Calculated properties

When Ti4CuZn (space group P4/mmm) is calculated with PBEsol, the lowest optical phonon at the zone centre (negative if imaginary) is 114.7 cm⁻¹.

We ran r2SCAN on CrMnSb2 (space group P-3m1) and found that its field gradient Vzz (Cr) is -0.88 ×10²¹ V/m², its field gradient's asymmetry (Cr) is 0.00, its quadrupole coupling size (Cr) is 3.20 MHz, its highest NQR line (Cr) is 1.60 MHz, its field gradient Vzz (Mn) is -2.28 ×10²¹ V/m² and its field gradient's asymmetry (Mn) is 0.00.

When Ba(ClO3)2 (space group Fdd2) is calculated with r2SCAN, the electron Frohlich coupling is 9.34, the hole Frohlich coupling is 16.2 and the mean longitudinal polar phonon is 31 meV.

We ran MS-PBEl on InZr3C2 (space group P63/mmc) (remark: doubtful: it includes the strain energy of another functional's geometry) and found that its energy of formation is -0.9 eV per atom.

We ran PET-OMat-S (machine-learned potential) on Sc3Sn (space group P63/mmc) and found that its lowest optical phonon at the zone centre (negative if imaginary) is 101.9 cm⁻¹.

In the lab, Mg2SnO4 (Fd-3m) shows a density of 4.74 g/cm³. We ran HSE06 on Mg2SnO4 (space group Pnma) and found that its calculated least direct gap is 3.74 eV, its calculated band gap with spin-orbit coupling is 3.74 eV, its density is 4.69 g/cm³ and its energy above competing phases is 166 meV/atom.

We ran r2SCAN+rVV10 on FrTl3Cl4 (space group Cmmm) and found that its energy above hull is 60 meV/atom, its density is 5.80 g/cm³ and its formation energy with spin-orbit coupling is -1.351 eV/atom.

When ordered InBr0.8Cl0.2 (space group R-3m) is calculated with r2SCAN, the r2SCAN gap without the coupling is 1.23 eV.

When a HgSnS(10-1) slab (space group P21/m) is calculated with r2SCAN+rVV10, the surface energy is 0.2 J/m².

We ran r2SCAN on HfTaN2 (space group Pbcm) and found that its energy of formation is -1.5 eV per atom.

We ran r2SCAN on tolovkite (IrSbS) and found that its electronic permittivity by r2SCAN is 14.56.

We ran PBEsol on Al3P2As (space group Imm2) (remark: doubtful) and found that its mean electron mass is 0.31 electron masses.

When vanadium on the Te site in Ba2SrTeO6 (space group R-3) is calculated with r2SCAN with HSE06 band edges (remark: further charges may be stable), the zero phonon line (electron capture at charge 0) is 3.70 eV, the relaxation energy (electron capture at charge 0) is 1.67 eV, the mean phonon energy (electron capture at charge 0) is 54 meV, the lower bound on the Huang Rhys factor (electron capture at charge 0) is 31.0 and the emission peak if radiative (electron capture at charge 0) is 2.03 eV.

When Cd4TeSe3 (space group P-43m) is calculated with r2SCAN and r2SCAN+rVV10 (remark: signs depend on the cell's orientation), the electrons' part of the Pockels coefficient (r41) is 3.53 pm/V.

We ran LDA on a half-Heusler HfRhAs(110) slab (thickness t = 8.5 Å) (remark: doubtful: it includes the strain energy of another functional's geometry) and found that its surface energy is 2.0 J/m².

When a-SiC:H (76 at.% Si, 6 at.% C and 18 at.% H, density 2.363 g/cm³) is calculated with r2SCAN+rVV10 (remark: a learned potential made the glass; the alloy has partly unmixed), the pressure is 4.4 GPa.

We ran r2SCAN on MgPd12Al3 (space group P4/mmm) and found that its interband ε2 (3 eV) is 12 and its interband ε2 (5 eV) is 5.5.

When Ag3AsO4 (space group C2/c) is calculated with r2SCAN, the elastic constant (C44) is 11.8 GPa, the elastic constant (C55) is 16.6 GPa, the elastic constant (C66) is 19.3 GPa, the elastic constant (C15) is -0.9 GPa, the elastic constant (C25) is 1.3 GPa and the elastic constant (C35) is 4.7 GPa.

When GaCrV3Se8 (space group R3m) is calculated with r2SCAN, the energy of formation is -0.9 eV per atom.

We ran r2SCAN on AuSc4TeSe2 (space group P2/m) and found that its plasma frequency is 2.86 eV, its rms Fermi velocity is 3.52 ×10⁵ m/s, its resistivity times mean free path is 22.5 ×10⁻¹⁶ Ω m², its lowest plasma frequency is 2.31 eV, its highest plasma frequency is 3.17 eV and its resistivity times mean free path along best axis is 18.4 ×10⁻¹⁶ Ω m².

We ran r2SCAN on SrCO3 (space group R3m) (under uniaxial strain of +1.5% in the [0001] direction) and found that its lowest optical phonon at the zone centre (negative if imaginary) is 129.2 cm⁻¹.

When Tl3CeDy2S6 (space group C2/m) is calculated with r2SCAN+rVV10 shifted to the HSE06 gap, the refractive index at 589 nm (at 26° from a) is 2.49, the refractive index at 589 nm (at 26° from b) is 2.49 and the refractive index at 589 nm (perpendicular to the ab plane) is 2.54.

When TiC (B1, Fm-3m) is measured, the formation enthalpy is -0.9307 eV/atom (298 K). We ran RPA@r2SCAN on TiC (space group P-6m2) and found that its energy of formation is -0.2 eV per atom.

When ErCoIn5 (space group P4/mmm) is calculated with r2SCAN, the resistivity times mean free path along worst axis is 27.7 ×10⁻¹⁶ Ω m².